Q: What does r²SCAN+U give for Cs3Co2Fe2O8 (P2)?
A: The max. atomic moment is 3.56 μB, the Js is 0.04 T and the FM stabilisation energy against the most favourable competing order is -472 meV per magnetic atom.